Compound, Symmetry, Case, Theory, Remark, Result
Au1 Ba2 In2, "C2/m, No. 12", -, r2SCAN meta-GGA, -, average QTAIM charge of Ba 1.19 e; average QTAIM charge of Au -1.25 e; average QTAIM charge of In -0.56 e
Ta2Au, P42/mnm, (310) surface, r2SCAN meta-GGA, -, surface energy σ 2.4 J/m²
Ga1 In1 S2 Se2 Zn1, "C2, No. 5", -, r2SCAN meta-GGA, -, frequency of the most intense Raman mode 180 cm-1; area % of the strongest Raman peak 23; Raman efficiency dS/dΩ of the most intense line 830 ×10⁻⁹ per cm per sr; total Raman scattering efficiency S 3600 ×10⁻⁹ per cm per sr; mean ε∞ 6.03
F6 K1 Na2 Zn1, "P2₁/c, No. 14", -, r2SCAN meta-GGA, -, zinc 3d density of states at the Fermi energy per eV per zinc atom 1.03; fluorine 2p density of states at the Fermi energy per eV per fluorine atom 0.61
interface of KNbO₃ with SrSnO₃ on SrSnO₃(001), -, -, a dielectric-dependent hybrid + spin-orbit coupling, this method failed a lab check: barrier for electrons, Ec(second layer) - Ec(first layer) 0.751 eV
Ba1 Ge1 Pd1(100) surface, "P2₁3, No. 198", -, r2SCAN meta-GGA, -, surface energy σ 0.9 J/m²
Rh1 S4 V1, "C222₁, No. 20", -, r²SCAN+rVV10, -, E_f -0.8 eV atom⁻¹
Ge2TeS, P21/m, -, HSE06 with spin-orbit coupling, -, HSE06 direct–fundamental gap difference including SOC 0.22 eV; HSE06 energy gap without minus with spin-orbit interaction 0.04 eV
Ca8 Ga2 In1, "Immm, No. 71", -, r2SCAN meta-GGA, -, modulus of the gallium nuclear quadrupole coupling e²Qq/h 14.4 MHz; max. NQR freq. (Ga) 8.30 MHz
Ni1 Rh1 Ta1, "P6₃/mmc, No. 194", -, HSE06 hybrid DFT, doubtful, "near-Fermi-level density of states (DOS, window half-width ≈ 0.2 eV) 0.205 states/eV per atom"
rhodium tribromide (RhBr₃), "C2/m, No. 12", -, r²SCAN+rVV10, -, exfoliation energy per unit area 15.1 meV/Å^2; per-atom exfoliation energy 65 meV per atom; single-layer ionisation potential 6.44 eV; E_vac − E_CBM (monolayer) 4.63 eV
Nb3 S6 Ti1, "P6₃22, No. 182", -, r2SCAN meta-GGA, -, average QTAIM charge of Ti 1.65 e; average QTAIM charge of Nb 1.52 e; average QTAIM charge of S -1.04 e
AgBr (100) on CsHgF₃ (100), -, -, r²SCAN+rVV10, -, work of separation 0.59 J/m²; closest atomic contact across the interface 2.53 Å; interface dipole 0.12 eV
Cr1 Fe9 Mn6 Ti6 Zr2, "R3̄m, No. 166", -, r2SCAN meta-GGA, -, theoretical E_gap 0.0 eV
Ce1 Co3 F12 Na2, "R3̄m, No. 166", -, HSE06 hybrid DFT, -, maximum absolute site-projected moment within Co spheres 2.60 Bohr magnetons
Sb2F13, P-1, -, HSE06 hybrid DFT, -, theoretical E_gap 0.0 eV
Np1 O6 Os1 Pb1, "P3̄1c, No. 163", -, r²SCAN+U, -, Pb 6s electron count per atom (filled states) 1.9; centre of gravity of the occupied Pb 6s states with respect to the top of the valence band -6.12 eV; Pb 6p electron count per atom (filled states) 0.8; centre of gravity of the occupied Pb 6p states with respect to the top of the valence band -4.21 eV; Np 6d electron count per atom (filled states) 1.5; centre of gravity of the occupied Np 6d states with respect to the top of the valence band -4.67 eV
Ca2 In3 Rh2 Sn1, "Cm, No. 8", -, r2SCAN meta-GGA, -, unscreened Drude plasma energy 4.50 eV; unscreened plasma energy (minimum over polarisation directions) 3.46 eV; lowest-energy plasmon 12.51 eV; plasmonic quality factor −ε1/ε2 at 633 nm 0.12; solar absorptivity of the opaque material 41 %; T_lum (film thickness 10 nm) 35 %
L12 MgPt₃, -, -, PBEsol + spin-orbit coupling, -, plasma frequency 5.5 eV; RMS Fermi speed 0.40 ×10⁶ m/s; total density of states at EF (spin up + spin down) 1.08 per eV per atom; electron–phonon mass-enhancement parameter λ 0.49; electron-phonon coupling parameter for transport 0.50; energy below which phonons contribute 50% of the transport coupling constant λtr 13 meV
sodalite-type Li₄Be₃(PO₄)₃Cl, -, at 300 K, r2SCAN meta-GGA, -, κph 15 W/mK; monoisotopic lattice thermal conductivity 15 W/mK; lattice thermal conductivity at a grain size of 100 nm 6.7 W/mK; phonon thermal diffusivity Dph 6.6 mm²/s; constant-volume heat capacity 2.26 MJ/(m³ K); heat-capacity-weighted mean anharmonic linewidth relative to frequency (%) 0.99
Pb1 Sn1 Te2, "R3̄m, No. 166", "neutral Pb monovacancy, Pb-rich", r²SCAN+rVV10, -, formation energy before relaxation 1.33 eV; total magnetic moment change ΔM 0.0 Bohr magnetons
Al6 Co5 Ru1, "Cmmm, No. 65", -, DFT (PBEsol), -, V/N 12 Å3/atom
Ba2 Ca1 S3, "P3̄m1, No. 164", -, r²SCAN+rVV10 shifted to the HSE06 gap, -, ordinary refractive index at 589 nm 2.22; nc(589 nm) 2.23
weberite-type calcium pyroantimonate, -, "N atom occupying an O lattice site, site 4e at 0 0.25 0.85, in the growth that favours it most", r²SCAN with HSE06 band edges, -, "defect formation energy ΔHD,q (q = +2, EF = EV) 1.17 eV; defect formation energy ΔHD,q (q = 0, EF = EV) 3.38 eV; defect formation energy ΔHD,q (q = -1, EF = EV) 5.16 eV"